* HfZrS2Te2 (Cm), sheet, 1 layer: rVV10 energy of cleavage 0.39 J/m2